| Compound | Space group | Case | Functional | Remark | Result |
|---|---|---|---|---|---|
| BaAg₂PdF₆ | C2/m | hydrogen in an interstitial position | r2SCAN with HSE06 band edges | - | transition level above valence band (+1/0) 1.88 eV; transition level below conduction band (+1/0) 1.42 eV; transition level above valence band (0/-1) 2.72 eV |
| Ag₂Al₂TeSe₃ | C2 | fluorine dopant on a tellurium site | r2SCAN+rVV10 with HSE06 band edges | - | transition level above valence band (+1/-1) 1.42 eV; transition level below conduction band (+1/-1) 0.78 eV |
| tetragonal double perovskite Sr₂CaWO₆ | - | strontium on the calcium site | r2SCAN with HSE06 band edges | The perfect crystal gains by a distortion that a defect or a carrier set off in another calculation, so it is probably unstable at 0 K, and these numbers are for the undistorted form | transition level above valence band (+1/0) 1.25 eV; transition level below conduction band (+1/0) 3.28 eV |
| beta-Ga₂O₃ | - | pair made of a magnesium dopant on a gallium site and a carbon dopant on an oxygen site | PBE0 | the host may rearrange around C_O–Mg_Ga(+3) | transition level above valence band (+3/+2) 2.76 eV |
| beta-TaON | - | oxygen vacancy | r2SCAN with HSE06 band edges | further charges may be stable | transition level above valence band (+2/+1) 2.23 eV; transition level below conduction band (+2/+1) 0.90 eV; transition level above valence band (+1/0) 2.62 eV; transition level below conduction band (+1/0) 0.51 eV |
| ZnBeGe2N4 | I-4 | Ge vacancy, site 2d at 0 0.5 0.75 | hybrid DFT (HSE06) | further charges may be stable | transition level above valence band (0/-2) 2.51 eV; transition level below conduction band (0/-2) 1.32 eV; transition level above valence band (-2/-3) 2.57 eV; transition level below conduction band (-2/-3) 1.26 eV; transition level above valence band (-3/-4) 3.22 eV; transition level below conduction band (-3/-4) 0.60 eV |
| Ag8GeS6 | Pna21 | S vacancy, site 4a at 0.12 0.27 -0.01 | r2SCAN with HSE06 band edges | further charges may be stable | transition level above valence band (+2/0) 0.29 eV; transition level below conduction band (+2/0) 1.24 eV |
| diamond cubic Si | - | pair made of a substitutional gallium dopant and a substitutional gallium dopant | DFT (r2SCAN) | - | transition level above valence band (0/-1) 0.27 eV; transition level above valence band (-1/-2) 0.66 eV |